{"compound": "Lu3Sb2S", "space_group": "P-3m1", "method": "MACE-MPA-0 (machine-learned potential)", "lowest optical phonon at the zone centre (negative if imaginary) [cm⁻¹]": 59.10}
{"compound": "α-aluminum trifluoride", "system": "titanium on the aluminum site (TiAl)", "method": "HSE", "emission width at 300 K (electron capture at charge +1) [eV]": 0.92}
{"compound": "SnIn2STe2", "space_group": "P3m1", "method": "PET-MAD-S 1.6 (machine-learned potential)", "lowest optical phonon at the zone centre (negative if imaginary) [cm⁻¹]": 48.15}
{"compound": "Cu2CoGeSe4", "space_group": "I-4", "method": "r²SCAN", "distance to the next valence band of its spin [eV]": 0.23}
{"compound": "loellingite iron diarsenide (101) surface", "system": "outermost layer As, subsurface Fe", "method": "r²SCAN", "outer atoms move out from slab middle (As) [Å]": -0.08}
{"compound": "magnesium scandium selenide spinel", "system": "free holes", "method": "HSE06 + SOC", "Seebeck coefficient at 900 K (doping 1e+18 per cm³) [μV/K]": 656, "Seebeck coefficient at 900 K (doping 1e+19 per cm³) [μV/K]": 458, "Seebeck coefficient at 900 K (doping 1e+20 per cm³) [μV/K]": 264, "Seebeck coefficient at 900 K (doping 1e+21 per cm³) [μV/K]": 105}
{"compound": "Pt2NbTi5 (001) surface", "space_group": "P-4m2", "system": "outermost layer a half-occupied layer of Ti, subsurface Ti2Pt", "method": "r²SCAN", "moment within spheres of topmost atoms (Ti) [μB]": 0.57}
{"compound": "RbNaHfF6", "space_group": "P-31c", "method": "HSE", "theoretical least direct gap [eV]": 9.24, "theoretical band gap with spin-orbit coupling [eV]": 9.23, "theoretical least direct gap with spin-orbit coupling [eV]": 9.23}
{"compound": "Ba2Y2O5", "space_group": "C2/m", "system": "Ba vacancy, in the growth that favours it most", "method": "r2SCAN with HSE06 band edges", "remark": "further charges may be stable", "formation energy with Fermi level at valence band top (charge +2) [eV]": 1.39, "formation energy with Fermi level at valence band top (charge 0) [eV]": 2.39, "formation energy with Fermi level at valence band top (charge -1) [eV]": 3.08, "formation energy with Fermi level at valence band top (charge -2) [eV]": 4.21}
{"compound": "Heusler AlRu2Nb", "system": "-1.6% [001] uniaxial strain", "method": "r²SCAN", "lowest optical phonon at the zone centre (negative if imaginary) [cm⁻¹]": 207.4}
{"compound": "silver tantalate (AgTaO3)", "space_group": "P4/mbm", "system": "electron carriers", "method": "r2SCAN + SOC", "Seebeck coefficient at 600 K (doping 1e+18 per cm³) [μV/K]": -665, "Seebeck coefficient at 600 K (doping 1e+19 per cm³) [μV/K]": -468, "Seebeck coefficient at 600 K (doping 1e+20 per cm³) [μV/K]": -274, "Seebeck coefficient at 600 K (doping 1e+21 per cm³) [μV/K]": -106}
{"compound": "Al2Mo3Ge4", "space_group": "C2", "method": "r²SCAN", "nearest neighbours (Al–Ge) [Å]": 2.58, "nearest neighbours (Mo–Ge) [Å]": 2.59}
{"compound": "Ge2Sb2Te5(0001) covered by Pd5B2(100)", "method": "r2SCAN+rVV10", "shortest distance across [Å]": 2.56, "interface dipole [eV]": 0.00568}
{"compound": "Rb2IBr8", "space_group": "P-1", "method": "r2SCAN+rVV10", "formation energy [eV per atom]": -0.71}
{"compound": "CaGeSeO6", "space_group": "P-31c", "system": "evaluated at temperature T = 300 K", "method": "r²SCAN", "median free path (heat carriers) [nm]": 38, "median speed (heat carriers) [km/s]": 3.8, "median lifetime (heat carriers) [ps]": 10}
{"compound": "Ga5InAs6", "space_group": "P3m1", "system": "at the lattice parameters of InGa5P6", "method": "BLYP+D3", "theoretical smallest direct gap [eV]": 0.623}
{"compound": "InNaCs2H6", "space_group": "Fm-3m", "method": "r²SCAN", "field gradient Vzz (Cs) [×10²¹ V/m²]": 0.00, "field gradient Vzz (Na) [×10²¹ V/m²]": 0.00, "field gradient Vzz (In) [×10²¹ V/m²]": 0.00, "field gradient Vzz (H) [×10²¹ V/m²]": 0.40, "field gradient's asymmetry (H)": 0.00, "quadrupole coupling size (H) [MHz]": 0.028}
{"compound": "Ti2GeSi", "space_group": "P21/m", "system": "isolated Y solute atom", "method": "r²SCAN", "remark": "it replaces Ti; with a chemical potential of -1.33 eV for the replaced atom", "heat of solution from its element [eV]": -0.56}
{"compound": "SrY2Ge2", "space_group": "P4/mbm", "method": "r²SCAN", "electrons outside the atoms per formula unit": 0.07}
{"compound": "α-AuTi", "system": "bismuth on the gold site (BiAu), 1/16 substitution", "method": "HSE", "substitution energy [eV]": 1.19}
{"compound": "AgCa2LiI6", "space_group": "R3", "method": "HSE06+BSE", "binding energy of the lowest direct exciton [eV]": 0.653, "energy of the lowest bright exciton [eV]": 3.559, "refractive index at 589 nm with excitons": 2.248}
{"compound": "AlZnBO4", "space_group": "I-4", "system": "under 4 GPa pressure", "method": "GGA-PBEsol", "remark": "without LO-TO splitting", "highest zone-center phonon [cm⁻¹]": 957}
{"compound": "Sr3P4", "space_group": "Fdd2", "system": "evaluated at temperature T = 300 K", "method": "r2SCAN+rVV10", "lattice thermal conductivity [W/(m K)]": 2.7, "isotopically pure lattice thermal conductivity [W/(m K)]": 2.7, "lattice thermal conductivity in 100 nm grains [W/(m K)]": 1.7, "lattice thermal diffusivity [mm²/s]": 1.8, "isochoric heat capacity [MJ/(m³ K)]": 1.49, "heat capacity weighted anharmonic linewidth percent of frequency": 2.3}
{"compound": "Ba2CaAl2As4", "space_group": "C2/m", "system": "at 600 K", "method": "r2SCAN+rVV10", "frequency below which heat is carried in 100 nm grains (50%) [cm-1]": 55, "frequency below which heat is carried in 100 nm grains (90%) [cm-1]": 139}